tetragonal TcMo₄GeB₂ (space group I4/mcm, No. 140) was studied in r2SCAN with the coupling to phonons, where its r2SCAN Sommerfeld coefficient equals 29.82 mJ/(mol K²).
Within r2SCAN with the coupling to phonons, hexagonal AcGe₃ (space group P6₃/mmc, No. 194) is found to have a r2SCAN Sommerfeld coefficient of 6.60 mJ/(mol K²).
Within r2SCAN with the coupling to phonons, orthorhombic TaScC (space group Pmmn, No. 59) is found to have a r2SCAN Sommerfeld coefficient of 2.70 mJ/(mol K²).
monoclinic Sc₃AsSe₂ (space group C2/c, No. 15) was studied in r2SCAN with the coupling to phonons, where its r2SCAN Sommerfeld coefficient equals 9.41 mJ/(mol K²).
monoclinic Ti₅ZrC₃ (space group C2/m, No. 12) was studied in r2SCAN with the coupling to phonons, where its r2SCAN Sommerfeld coefficient equals 17.46 mJ/(mol K²).
Ba6IrAu (space group Fdd2) was studied in r2SCAN with the coupling to phonons, where its r2SCAN Sommerfeld coefficient equals 13.37 mJ/(mol K²).
HfTi2Ge (space group Cmcm) was studied in r2SCAN with the coupling to phonons, where its r2SCAN Sommerfeld coefficient equals 11.01 mJ/(mol K²).
Within r2SCAN with the coupling to phonons, C15 CaAl2 (space group Fd-3m) is found to have a r2SCAN Sommerfeld coefficient of 3.85 mJ/(mol K²).
Within r2SCAN with the coupling to phonons, Be2Al (space group P63/mmc) is found to have a r2SCAN Sommerfeld coefficient of 3.30 mJ/(mol K²).
orthorhombic PdBaGe₂ (space group Pmmn, No. 59) was studied in r2SCAN with the coupling to phonons, where its r2SCAN Sommerfeld coefficient equals 3.83 mJ/(mol K²).
monoclinic Hf₄N₃ (space group C2/m, No. 12) was studied in r2SCAN with the coupling to phonons, where its r2SCAN Sommerfeld coefficient equals 8.31 mJ/(mol K²).